Mg3Hg3Se2S4 (space group Cm) / PET-MAD-S 1.6 (machine-learned potential) / unit cell volume (Z = 2): 614.1 Å³
Ba$_2$HgIn (space group Fm$\bar{3}$m) / DFT-r2SCAN / unit cell volume: 602.7 Å³ / number of atoms in the cell: 16
vacancy-ordered double perovskite cesium hexachlorostannate(IV) / DFT-r2SCAN / unit cell volume (Z = 4): 1152 Å³
Ti$_2$Co$_3$CuGa$_2$ (space group P4/nmm) / DFT-PBEsol / unit cell volume: 195.4 Å³ / number of atoms in the cell: 16
Cs$_3$BAs$_2$ (space group C2/c) / DFT-HSE06 / unit cell volume (Z = 4): 962.1 Å³
Au2 C1 Mo1 O6 (space group #2) / r2SCAN+rVV10 / unit cell volume: 1217 Å³ / number of atoms in the cell: 80 / volume per atom: 15.21 Å³
Y3Sc2InN6 (space group Cm) / DFT-PBEsol / unit cell volume (24 atoms): 311.3 Å³
ZrW2NbC4 (space group C2/m) / DFT-PBEsol / unit cell volume: 175.5 Å³ / number of formula units Z: 2